Within r²SCAN, palladium selenide (Pd₅Se₂) (space group C2/c) is found to have a unit cell volume (Z = 4) of 459.8 Å³ and a volume per atom of 16.42 Å³. BaPbHgO2Br2 (space group Cm) was studied in HSE06, where its cell volume (Z = 2) equals 358.3 Å³. Within r²SCAN, B₅N₄As (space group I4̄m2) is found to have a volume of the conventional unit cell of 144.2 Å³, a number of formula units Z of 2 and a volume per atom of 7.211 Å³. Within r²SCAN+rVV10, B₆S (space group Pbcm) is found to have a volume of the conventional unit cell (56 atoms) of 504.6 Å³. yttrium gallium telluride (Y₂GaTe) (space group R3̄m) was studied in HSE06, where its cell volume (hexagonal axes) equals 329.4 Å³ and its number of atoms in the cell equals 12. Within HSEsol+SOC, Ba2SrCa7Cd2 (space group I4mm) is found to have a unit cell volume of 992.2 Å³ and a number of atoms in the cell of 24. niobium molybdenum rhenium sulfide (NbMo₂ReS₈) (space group Imm2) was studied in PBE+D3(BJ), where its volume of the unit cell equals 418.5 Å³ and its number of atoms in the cell equals 24. CoAgAl intermetallic (space group I4mm) was studied in PBEsol, where its volume of the unit cell equals 80.35 Å³ and its number of formula units Z equals 2. Sr2CdP2 (space group Cmc21) was studied in r²SCAN, where its volume of the conventional unit cell (Z = 4) equals 542.2 Å³. Within r²SCAN, CdSiNSb (space group P3m1) is found to have a cell volume V (Z = 1) of 84.89 Å³. palladium tin germanide (Pd₆Sn₂Ge) (space group P6̄) was studied in r²SCAN, where its unit cell volume (9 atoms) equals 147.7 Å³. Within r²SCAN, hafnium oxide phosphate (space group Cmce) is found to have a unit cell volume of 679.1 Å³ and a number of formula units Z of 4. Within r²SCAN, Y₆NS₅ (space group C2/m) is found to have a unit cell volume of 482.2 Å³ and a number of atoms in the cell of 24. Within r²SCAN+U, Cs2NaCeF6 (space group Fm-3m) is found to have a cell volume V of 780.0 Å³ and a number of atoms in the cell of 40. Within r²SCAN+rVV10, C₁₂H₂₄AgI₃S₆ (space group C2/m) is found to have a volume of the unit cell (Z = 2) of 1108 Å³ and a volume per atom of 12.04 Å³. Within PET-OMat-S (machine-learned potential), Ca₂Ga₆SiGe (space group Amm2) is found to have a volume of the conventional unit cell of 415.6 Å³, a number of atoms in the cell of 20 and a volume per atom of 20.78 Å³. Within rVV10, uranium rhodium germanide (URh₂Ge₂) (space group I4/mmm) is found to have a unit cell volume of 181.8 Å³, a number of atoms in the cell of 10 and a volume per atom of 18.18 Å³. Within r²SCAN, NaCdSbS₃ (space group C2/c) is found to have a cell volume V of 1135 Å³, a number of atoms in the cell of 48 and a volume per atom of 23.65 Å³. ZrCuGa₂ intermetallic (space group P4/mmm) was studied in r²SCAN, where its volume of the conventional unit cell equals 63.96 Å³ and its number of formula units Z equals 1. cesium samarium hafnium oxide (CsSmHf₂O₆) (space group Pmc2₁) was studied in r²SCAN, where its unit-cell volume equals 281.2 Å³ and its number of atoms in the cell equals 20. Within rMS-RPBEl, Hf4AlC2Te (space group P-6m2) is found to have a unit-cell volume (Z = 1) of 135.7 Å³. Within HSEsol, V₈W intermetallic (space group I4/mmm) is found to have a conventional cell volume (18 atoms) of 234.5 Å³. Within PBEsol, rock salt magnesia is found to have a unit cell volume (Z = 4) of 74.60 Å³. potassium niobium selenide (KNbSe₃) (space group R3m) was studied in PBEsol, where its unit-cell volume (hexagonal axes, 15 atoms) equals 396.9 Å³ and its volume per atom equals 26.46 Å³.